DFT results

Q: What does r2SCAN+rVV10 give for AsMgS<sub>3</sub> in C2/m, no. 12 (at 300 K)?
A: The median velocity of phonons carrying heat along the worst-conducting direction is 1.8 km s⁻¹ and the κ-weighted median phonon lifetime for transport along the least conductive direction is 52 ps.

Task: estimate the r²SCAN result for CuV2O6 in C2/c (at 300 K).
Answer: median v<sub>g</sub> (heat carriers) 2.5 km s⁻¹

Task: estimate the r2SCAN+rVV10 result for CsMgBr3 in P63/mmc (at 300 K).
Answer: median velocity of phonons carrying heat along the best-conducting direction 2.2 km s⁻¹ and τ<sub>median</sub> of heat carriers along the axis of largest κ 2.0 ps

Q: What does r2SCAN+rVV10 give for nickel thiophosphate (NiPS<sub>3</sub>) in C2/m, no. 12 (at 300 K)?
A: The median velocity of phonons carrying heat along the worst-conducting direction is 1.9 km s⁻¹ and the κ-weighted median phonon lifetime for transport along the least conductive direction is 49 ps.

Q: What does r2SCAN+U give for MnO<sub>4</sub>Sn in Cmmm, no. 65 (at 300 K)?
A: The median velocity of phonons carrying heat along the worst-conducting direction is 3.1 km s⁻¹ and the κ-weighted median phonon lifetime for transport along the least conductive direction is 16 ps.

Task: estimate the r²SCAN result for monopotassium phosphate (KH<sub>2</sub>PO<sub>4</sub>) in Fdd2, no. 43 (at 300 K).
Answer: median v<sub>g</sub> (heat carriers) 2.6 km s⁻¹

Task: estimate the r²SCAN result for LiO<sub>4</sub>Rb<sub>2</sub>V in Cmc2<sub>1</sub>, no. 36 (at 300 K).
Answer: median v<sub>g</sub> (heat carriers) 1.8 km s⁻¹

Task: estimate the r2SCAN+rVV10 result for scandium tribromide (ScBr<sub>3</sub>) in R-3, no. 148 (at 600 K).
Answer: median velocity of phonons carrying heat along the worst-conducting direction 1.3 km s⁻¹ and κ-weighted median phonon lifetime for transport along the least conductive direction 5.7 ps

Task: estimate the r2SCAN+U result for BaCo<sub>2</sub>O<sub>8</sub>P<sub>2</sub> in R-3, no. 148 (at 300 K).
Answer: median velocity of phonons carrying heat along the worst-conducting direction 1.8 km s⁻¹ and κ-weighted median phonon lifetime for transport along the least conductive direction 11 ps

Q: What does r2SCAN+rVV10 give for h-BN in P63/mmc (at 600 K)?
A: The median velocity of phonons carrying heat along the worst-conducting direction is 2.5 km s⁻¹ and the κ-weighted median phonon lifetime for transport along the least conductive direction is 2.9 ps.

Q: What does r2SCAN+rVV10 give for Fe<sub>2</sub>RaSe<sub>4</sub> in I4/m, no. 87 (at 300 K)?
A: The median velocity of phonons carrying heat along the best-conducting direction is 1.4 km s⁻¹ and the τ<sub>median</sub> of heat carriers along the axis of largest κ is 2.8 ps.

Q: What does r²SCAN give for BaAu2(SO4)4 in C2/m (at 300 K)?
A: The median v<sub>g</sub> (heat carriers) is 1.8 km s⁻¹.

Task: estimate the r2SCAN+rVV10 result for MnPtS<sub>4</sub> in C2/m, no. 12 (at 600 K).
Answer: median velocity of phonons carrying heat along the best-conducting direction 2.5 km s⁻¹ and τ<sub>median</sub> of heat carriers along the axis of largest κ 16 ps

Task: estimate the r2SCAN+rVV10 result for GeP<sub>2</sub>Se<sub>6</sub> in R3, no. 146 (at 600 K).
Answer: median velocity of phonons carrying heat along the best-conducting direction 1.8 km s⁻¹ and τ<sub>median</sub> of heat carriers along the axis of largest κ 9.0 ps

Task: estimate the r²SCAN result for KS<sub>4</sub>SiY in P2<sub>1</sub>, no. 4 (at 600 K).
Answer: median velocity of phonons carrying heat along the best-conducting direction 1.9 km s⁻¹ and τ<sub>median</sub> of heat carriers along the axis of largest κ 2.3 ps

Task: estimate the r²SCAN result for ClDyO<sub>3</sub>Ti in C2/m, no. 12 (at 600 K).
Answer: median velocity of phonons carrying heat along the worst-conducting direction 1.7 km s⁻¹ and κ-weighted median phonon lifetime for transport along the least conductive direction 5.4 ps